We ran r2SCAN meta-GGA on tetragonal Ir$_{2}$LaNbTa in I$\bar{4}$m2 and found that its cell volume V is 212.8 Å³ and its number of atoms in the cell is 10.
When hexagonal In$_{2}$Ni$_{3}$Sb in P$\bar{6}$m2 is calculated with r2SCAN meta-GGA, the cell volume V (Z = 1) is 102.3 Å³.
When Fr2Rb3KH6 in Cm is calculated with r2SCAN meta-GGA, the unit-cell volume is 687.4 Å³, the number of atoms in the cell is 24 and the volume per atom is 28.64 Å³.
When tetragonal AsHfP in P4/nmm is calculated with DFT-LDA, the unit cell volume is 99.80 Å³, the number of atoms in the cell is 6 and the volume per atom is 16.63 Å³.
When monoclinic Ga$_{2}$HfZn in C2/m is calculated with HSE06 hybrid DFT, the volume of the conventional unit cell is 131.6 Å³ and the number of atoms in the cell is 8.
When rhombohedral MgNi$_{5}$Sc in R3m is calculated with r2SCAN meta-GGA, the unit-cell volume (hexagonal axes, Z = 18) is 1617 Å³.
We ran r2SCAN meta-GGA on spinel nickel cobaltite in Fd$\bar{3}$m and found that its conventional cell volume (Z = 8) is 515.6 Å³.
We ran r2SCAN+U on lambda-manganese dioxide and found that its volume of the conventional unit cell is 525.6 Å³ and its number of formula units Z is 16.
When monoclinic AlGeY in P2$_{1}$/m is calculated with r2SCAN+SOC, the unit cell volume is 121.6 Å³ and the number of atoms in the cell is 6.
We ran r2SCAN meta-GGA on tetragonal AlBaIn$_{3}$ in I4mm and found that its unit cell volume is 283.4 Å³, its number of formula units Z is 2 and its volume per atom is 28.34 Å³.
We ran SCAN on hexagonal B$_{2}$GeMo$_{4}$Sn in P$\bar{6}$m2 and found that its unit-cell volume (8 atoms) is 112.8 Å³.
We ran r2SCAN meta-GGA on TiIrGa5 in P4/mmm and found that its cell volume V (Z = 1) is 113.0 Å³.